1. ordered GeSe₀.₅S₀.₅ (R3m, no. 160), neutral germanium vacancy (V_Ge), site 3a at 0 0 0, Ge-rich: r2SCAN+rVV10 defect formation energy -0.09 eV
2. Ru₀.₂₆₇Ni₀.₇₃₃Al (Pm-3m, no. 221), randomly substituted solid solution: r²SCAN formation enthalpy -0.70 eV/atom
3. Mg2Pd4Al3 (C2/m): r²SCAN CIE 1976 lightness 80, a* value 8, b* 12, metric chroma C*ab 14
4. SrGe₂O₅ (P-1, no. 2), n-type conduction: HSE06+SOC S at carrier concentration 1e+18 cm⁻³ and T = 600 K -447 uV/K, S at carrier concentration 1e+19 cm⁻³ and T = 600 K -254 uV/K, S at carrier concentration 1e+20 cm⁻³ and T = 600 K -94 uV/K
5. BaAg₂SiS₄ (I222, no. 23): r2SCAN shifted to the HSE06 gap calculated optical absorption onset relative to Eg 1.31 eV, E_onset (direct absorption, α = 10/μm) 3.74 eV, linear absorption coefficient (direct transitions, 589 nm) 0.00 per μm, theoretical maximum power conversion efficiency of a 0.5 μm thick solar cell from direct absorption 3.3 %
6. Rb₅CuSb₂ (R-3m, no. 166): r²SCAN formation enthalpy -0.47 eV/atom
7. MnCoSi2 (P4/mmm), neutral Co-on-Mn antisite, 32-atom cell: GGA-PBEsol electronic density of states near the Fermi level (within about 0.4 eV) 0.451 states/eV per atom
8. ordered Mg₀.₆Hg₀.₄Se (I-4m2, no. 119): r2SCAN and r2SCAN+rVV10 maximum polar-mode LO frequency ωLO 329 1/cm